## Mn$_4$Pd$_{15}$Sc (P4/mmm)
DFT-r2SCAN results
per-atom electron population of the occupied Sc(3d) states: 1.7
Sc 3d-band center vs. E$_F$ (occupied states): -2.67 eV
per-atom electron population of the occupied Mn(3d) states: 5.4
Mn 3d-band center vs. E$_F$ (occupied states): -2.97 eV
per-atom electron population of the occupied Pd(4d) states: 9.4
Pd 4d-band center vs. E$_F$ (occupied states): -2.70 eV

## Al$_3$Co$_2$Cu$_4$Pt (P3m1), neutral Cu-on-Co antisite defect (11-fold site), 30-site supercell, all Δμ = 0 relative to the elemental phases
MACE-MPA-0 (machine-learned potential) results
ΔE$_f$: -0.3 eV

## cubic BaZrO$_3$(100)/cubic GaP(110) junction
r²SCAN+rVV10 results
work of separation: 0.687 J m⁻²
minimum distance across the interface d$_{min}$: 1.89 angstrom
interface dipole: -1.27 eV

## Ge$_2$MnSr (P2$_1$/m)
DFT-r2SCAN results
remark: metallic, and in good metals electrons carry most of the heat
K/μ: 2.01
speed of sound (longitudinal): 4.12 km/s
v$_t$: 2.25 km/s
average sound velocity: 2.51 km/s
characteristic Debye temperature Θ: 265 K
minimum lattice thermal conductivity: 0.60 W m-1 K-1

## fcc Cu(110)/α-SnWO$_4$(010) junction
r²SCAN+rVV10 results
remark: this method failed a lab check: work of separation
work of separation: 0.779 J m⁻²

## Ba0.75Ca0.25MoO4 (I41/a), random alloy
DFT-HSE06 results
calculated E$_g$: 5.4 eV

## wurtzite beryllium oxide (P6$_3$mc)
HSEsol results
electronic part of the relative permittivity (ε$_{el}$): 2.95
lowest zone-center optical phonon frequency: 338 1/cm
highest phonon frequency at Γ with the non-analytical term correction: 1131 1/cm
experiment: electronic permittivity = 3 (optical dielectric constant)

## AgLa$_2$OP$_2$ (C2/m)
r²SCAN + spin-orbit coupling results
remark: The undoped crystal's own electrons and holes change the coefficient by 10 μV/K or more up to 10¹⁹ per cm³ at 600 K and up to 10²⁰ at 900 K, and the second set's often at heavier doping and lower temperature too. Those values hang on the gap, and on giving electrons and holes the same relaxation time. r2SCAN usually makes a gap too narrow. HSE06 gives these bands a gap of 0.57 eV
300 K undoped thermopower along the axis of third-highest σ: -125 μV/K
600 K undoped thermopower along the axis of third-highest σ: -76 μV/K
900 K undoped thermopower along the axis of third-highest σ: -91 μV/K

## Y3GeS2 (Immm)
DFT-r2SCAN results
remark: metallic, and in good metals electrons carry most of the heat
K/μ: 1.46
speed of sound (longitudinal): 5.74 km/s
v$_t$: 3.44 km/s
average sound velocity: 3.80 km/s
characteristic Debye temperature Θ: 400 K
minimum lattice thermal conductivity: 0.87 W m-1 K-1

## CuS$_4$ScZr (Imma), electron transport
r²SCAN + spin-orbit coupling results
remark: The undoped crystal's own electrons and holes change the coefficient by 10 μV/K or more up to 10¹⁸ per cm³ at 300 K, up to 10¹⁹ at 600 K and up to 10²⁰ at 900 K, and the second set's often at heavier doping and lower temperature too. Those values hang on the gap, and on giving electrons and holes the same relaxation time. r2SCAN usually makes a gap too narrow. HSE06 gives these bands a gap of 0.74 eV
Seebeck coefficient at 300 K and a carrier concentration of 1e+18 cm⁻³: -132 μV/K
Seebeck coefficient at 300 K and a carrier concentration of 1e+19 cm⁻³: -114 μV/K
Seebeck coefficient at 300 K and a carrier concentration of 1e+20 cm⁻³: -43 μV/K

## Pb3GeSSe3 (Cm)
PET-MAD-S 1.6 (machine-learned potential) results
lowest zone-centre optic mode frequency (negative when imaginary): -35.83 1/cm

## YBiTeO6 (P-31c), holes
HSE06 + spin-orbit coupling results
Seebeck coefficient at 600 K and a carrier concentration of 1e+18 cm⁻³: 521 μV/K
Seebeck coefficient at 600 K and a carrier concentration of 1e+19 cm⁻³: 326 μV/K
Seebeck coefficient at 600 K and a carrier concentration of 1e+20 cm⁻³: 159 μV/K
Seebeck coefficient at 600 K and a carrier concentration of 1e+21 cm⁻³: 79 μV/K

## GaScZn (P6$_3$/mmc)
DFT-r2SCAN results
modulus of rigidity (G): 67.7 GPa
modulus of elasticity: 163 GPa
negative ratio of transverse to axial strain: 0.20
D$_{calc}$: 5.76 g cm⁻³
incompressibility K: 88.0 GPa
elastic anisotropy index Aᵁ: 0.33

## In5GaS7 (P21/m)
DFT-r2SCAN results
electron band mass: 0.39 mₑ

## double perovskite MgO$_6$ReSr$_2$
DFT-r2SCAN results
logarithmic volume derivative of the magnetic moment: 0.07
incompressibility K: 146 GPa

## C$_{10}$H$_{11}$N$_3$O$_5$ (P$\bar{1}$)
r²SCAN+rVV10 results
hull distance: 273 meV atom⁻¹
cohesive energy of the solid: 4.87 eV/atom
D$_{calc}$: 1.61 g cm⁻³

## Hf5Si4 (P41212), at 600 K
DFT-r2SCAN results
remark: metallic, and in good metals electrons carry most of the heat; the lattice part leaves out scattering by electrons, so may be too high
a-axis phonon thermal conductivity κ$_{ph}$: 4.6 W m-1 K-1
lattice thermal conductivity along [010]: 4.6 W m-1 K-1
lattice part of the thermal conductivity along c: 3.6 W m-1 K-1

## NbVAu2Al2 (C2/m)
DFT-HSE06 results
total magnetic moment per atom: 0.3 μB/atom

## pentahydrite (MgSO$_4$·5H$_2$O)
r²SCAN+rVV10 results
calculated E$_g$: 6.1 eV

## perovskite rubidium copper trifluoride (I4/mcm)
r²SCAN+U results
NN Cu–F separation: 1.88 angstrom
NN Rb–F separation: 2.91 angstrom

## Al$_2$CNY$_6$ (Fm$\bar{3}$m)
DFT-r2SCAN results
Y 4d partial density of states at the Fermi level per eV per Y atom: 0.44
Al 3p partial density of states at the Fermi level per eV per Al atom: 0.017
C 2p partial density of states at the Fermi level per eV per C atom: 0.026
N 2p partial density of states at the Fermi level per eV per N atom: 0.019

## InRhRuSc (Pmmm)
DFT-r2SCAN results
(ρλ)_max (worst transport axis): 13.9 ×10⁻¹⁶ Ω m²

## Ba3Hf2O5S2 (I4/mmm), electrons
r²SCAN + spin-orbit coupling results
Seebeck coefficient at 300 K and a carrier concentration of 1e+18 cm⁻³: -543 μV/K
Seebeck coefficient at 300 K and a carrier concentration of 1e+19 cm⁻³: -346 μV/K
Seebeck coefficient at 300 K and a carrier concentration of 1e+20 cm⁻³: -160 μV/K
Seebeck coefficient at 300 K and a carrier concentration of 1e+21 cm⁻³: -38 μV/K

## Cs$_2$F$_6$RbRh (Fm$\bar{3}$m)
DFT-r2SCAN results
calculated smallest valence-to-conduction band separation at the same k-point: 2.80 eV

## wurtz-kesterite Li$_2$Se$_4$SnZn, vacant Se site, Wyckoff position 2a (0.87, 0.35, 0.75)
r²SCAN with HSE06 band edges results
remark: further charges may be stable
luminescence band width at 300 K for capture of an electron by the defect with charge +1: 0.47 eV

## ordered AlSb$_{0.125}$As$_{0.875}$ (F$\bar{4}$3m)
DFT-r2SCAN results
cell volume per atom: 24 Å³/atom

## WC on a SiGe(110) substrate
r²SCAN with HSE06 band edges results
remark: this method failed its lab check
Schottky barrier Φ$_n$: 0.72 eV
Schottky barrier Φ$_p$: 0.31 eV

## Al$_3$Co$_2$Ni (P4/mmm)
DFT-r2SCAN results
average Bader charge of Co: -2.06 e
average Bader charge of Ni: -1.80 e
average Bader charge of Al: 1.97 e

## Sc2Pd2In (P4/mbm)
DFT-r2SCAN results
unscreened Drude plasma frequency ħω_p: 3.52 eV
lowest unscreened intraband plasma energy over electric-field directions: 2.79 eV
first (lowest) plasmon energy: 11.84 eV
Q$_{LSP}$ (−ε′/ε″) at 633 nm: 0.23
opaque-surface solar absorptance α$_{sol}$: 39 %
visible light transmission (VLT) through a 10 nm film: 28 %

## Li5TcO6 (C2/m), at 300 K
DFT-r2SCAN results
median free path of the heat carriers: 14 nm
median group speed of heat-conducting phonon modes: 4.0 km/s
κ-weighted median phonon relaxation time: 3.5 ps

## AuCuSe$_4$ (P2$_1$/m), hole carriers
HSE06 + spin-orbit coupling results
maximum power factor per unit relaxation time (PF/τ) at 300 K: 4.8 ×10¹⁰ W/(m K² s)

## InGeO2 (R3m)
DFT-r2SCAN results
bulk modulus B$_0$: 42 GPa